LiPt8P2 (C2/m)
functional: r2SCAN
unit cell volume: 346.7 Å³
number of formula units Z: 2

CoAl3 (P4/mmm)
functional: PBE
unit-cell volume: 57.01 Å³
number of atoms in the cell: 4